{"compound": "chalcopyrite GaCuTe₂", "space_group": "I-42d", "system": "Gaᵢ, growth conditions most conducive to defect formation", "method": "r2SCAN+rVV10 with HSE06 band edges", "ΔH_f (E_F = E_VBM + E_g/2) [eV]": 2.14}